First-principles data

RuW5N6 in I4/mmm / r²SCAN / total spin moment: 0.17 μB/formula unit
MgMnS2 in R3m / LDA (remark: not the ground state) / net moment: 5.00 μB/formula unit
RaLaSiO2N2H in Pnma / r2SCAN+rVV10 / total magnetic moment per formula unit: 0.00 μB
NaRhH3 in Cmcm / r²SCAN / magnetic moment: 0.00 μB/formula unit
Sc4Ir7Ge6 in Im-3m / r²SCAN / magnetic moment: 0.00 μB/formula unit
NbVSnC in P-3m1 / r²SCAN / net magnetic moment: 0.00 μB/formula unit
Na3Dy4Cu24ZnO32 in I23 / r2SCAN+U (remark: 4f moments left out) / total magnetic moment: 0.00 μB per formula unit
LuRh6SiP3 in P-6m2 / r²SCAN / net magnetisation: 0.00 μB per formula unit
LiVSi2O6 pyroxene / r2SCAN+D3(BJ) (remark: other calculations of this phase find no net moment) / net magnetic moment: 2.0 μB/formula unit
SrCa3FeO5 in P2/m / r2SCAN+U / total magnetic moment per formula unit: 0.00 μB
Pb2MgNpO8 in Cmmm / r²SCAN / magnetic moment: 0.00 μB/formula unit
Ba9Al4 in I4/m / r²SCAN / total magnetization per formula unit: 0.34 μ_B